| crystal | symmetry | functional | remark | result |
|---|---|---|---|---|
| YRh3Tl2 | C2/m | r2SCAN meta-GGA | - | total magnetic moment per formula unit 0.00 μB |
| CoMgO₃ | R-3 | HSE06 hybrid DFT | other calculations of this phase find no net moment | net moment per formula unit 1.0 μB |
| Al₄La₂H | P-4m2 | r2SCAN meta-GGA | - | net moment per formula unit 0.81 μB |
| SiTe | Pnma | HSE06+D3 | - | net magnetic moment 0.00 μB/formula unit |